Task: estimate the HISS result for V7Cr in I4/mmm, tetragonal.
Answer: calculated electronic band gap 0.0 eV

Q: What does HSE06 give for arsenic monosulfide in C2/m, monoclinic?
A: The calculated electronic band gap is 0.9 eV.
Experimentally, AsS (α-realgar, P21/c) has a band gap of 2.4 eV.

Task: estimate the GGA-PBEsol result for CoRh3Fe2Ga2 in Fmmm, orthorhombic.
Answer: calculated electronic band gap 0.0 eV

Q: What does HSE06 give for CsLiHgTe2 in I-4m2?
A: The calculated electronic band gap is 1.5 eV.

Task: estimate the HSE06 result for NaCo2AlF8 in P2/m, monoclinic.
Answer: calculated electronic band gap 5.2 eV

Task: estimate the HSE06 result for Ba2PdBi2 in C2/m, monoclinic.
Answer: calculated electronic band gap 0.0 eV

Task: estimate the HSE06 result for FrGdTe2 in R-3m, rhombohedral.
Answer: calculated electronic band gap 1.9 eV

Q: What does evGW@r2SCAN give for MgHg2Be2ZnS6 in Cm, monoclinic?
A: The calculated electronic band gap is 3.0 eV.

Task: estimate the HSE06 result for RbAgMoO4 in P2_1/m, monoclinic.
Answer: calculated electronic band gap 4.2 eV

Q: What does HSE06 give for a (110) film of Sc2ZnGa (thickness ≈ 9 Å, In substituted for the outermost Ga)?
A: The calculated electronic band gap is 0.0 eV.

Q: What does GGA-PBEsol give for Mg5Y in Cmmm, orthorhombic?
A: The calculated electronic band gap is 0.0 eV.

Q: What does HSE06@PBE give for In4GaAlN6 in P3, trigonal (shear strain of +1.5% between the [11-20] and [1-100] directions)?
A: The calculated electronic band gap is 1.4 eV.

Task: estimate the GGA-PBEsol result for CuGa2PSe2 in I-4m2, tetragonal.
Answer: calculated electronic band gap 0.2 eV

Task: estimate the r²SCAN result for the (001) surface of PtPS in P213 (5.8 Å film).
Answer: calculated electronic band gap 0.0 eV

Task: estimate the HSE06 result for Fe4CoPd2Ni in I4/mmm (+2.4% biaxial strain in the (001) plane, other dimensions held).
Answer: calculated electronic band gap 0.0 eV

Task: estimate the HSE06 result for Rb2NaFeO3 in Cmme.
Answer: calculated electronic band gap 4.1 eV